Computed values

When Pb(111) on ZrO2(101) (tetragonal zirconia structure) is calculated with r²SCAN+rVV10 (remark: this method failed a lab check: a work of adhesion's change between two substrates), the work of separation W_sep is 0.430 J m-2, the Wad (capped at 2γ_metal) is 0.430 J m-2 and the contact angle θ is 94.4 deg. When a Na(110) (Im-3m)/NbGa3(001) (I4/mmm) junction, coincidence cell 3 is calculated with r²SCAN+rVV10, the work of separation W_sep is 1.20 J m-2, the minimum interfacial distance is 2.86 Å and the contact potential across the interface is -1.71 eV.